When C2N4S2 [C2/m] is calculated with r2SCAN+D4, the density is 1.89 g cm⁻³. We ran PBEsol on PdCuSn2 [P-3m1] and found that its density is 8.908 g cm⁻³, its average nearest-neighbor distance is 2.659 Å, its a is 4.076 Å, its c-axis length is 5.278 Å and its average distance from the Pd site to its 8 nearest neighbors is 2.698 Å. We ran PBE on LiMnPtSn [F-43m] and found that its density is 9.70 g cm⁻³, its E_hull (compound itself excluded from the hull) is 31 meV atom⁻¹, its cohesive energy is 3.99 eV per atom and its density of states at the Fermi level is 0.17 per eV per atom. When Y4N2S3 [P-3m1] is calculated with r2SCAN+rVV10, the density is 4.45 g cm⁻³, the E_hull (compound itself excluded from the hull) is 244 meV atom⁻¹ and the cohesive energy is 6.05 eV per atom.